BaCaMgP2 (space group Cmc21, No. 36)
functional: r2SCAN+rVV10 shifted to the HSE06 gap
calculated onset above band gap: 0.64 eV
onset of direct absorption at 10 per μm: 2.55 eV
direct absorption at 589 nm: 1.3 per μm
efficiency of an ideal solar cell 0.5 μm thick by direct absorption: 17.7 %